Simulation summary

With Meep, on r2SCAN with the gap of HSE06, we obtain for Ag2Mg2TeO6 (C2/m) a metalens zone efficiency at 365 nm of 53.6 %.